Calculated properties

the interface of In0.75Ga0.25As0.6875P0.3125 with In0.5625Al0.0625Ga0.375As, pseudomorphic on InP(001) was studied in HSE06+SOC, where its CBO (In0.5625Al0.0625Ga0.375As relative to In0.75Ga0.25As0.6875P0.3125) equals 0.002 eV, its VBO (In0.75Ga0.25As0.6875P0.3125 relative to In0.5625Al0.0625Ga0.375As) equals -0.067 eV, its calculated energy gap of In0.75Ga0.25As0.6875P0.3125 equals 0.756 eV and its calculated energy gap of In0.5625Al0.0625Ga0.375As equals 0.691 eV.